Computed values

1. ZrNb₂C₂ (space group #71): PBEsol unit cell volume (Z = 2) 138.3 Å³
2. Bi₃GaS₆ (space group #36): r²SCAN+rVV10 cell volume 976.4 Å³, number of formula units Z 4, volume per atom 24.41 Å³
3. BeHgS₂ (space group #26): PBEsol unit-cell volume 151.4 Å³, number of atoms in the cell 8, volume per atom 18.92 Å³
4. PtTe2 (space group P-3m1): optB86b-vdW cell volume V 75.09 Å³, number of formula units Z 1
5. Zr₃GeO₈ (space group #121): PBE unit cell volume (24 atoms) 268.9 Å³, volume per atom 11.20 Å³
6. γ'-MoC (space group P63/mmc): MACE-MPA-0 (machine-learned potential) volume of the unit cell 82.40 Å³, number of atoms in the cell 8, volume per atom 10.30 Å³
7. delafossite SmCuO₂: r2SCAN unit cell volume (hexagonal axes) 198.1 Å³, number of atoms in the cell 12, volume per atom 16.51 Å³
8. cesium aluminum molybdate (space group #164): LC-ωPBE cell volume 220.4 Å³, number of formula units Z 1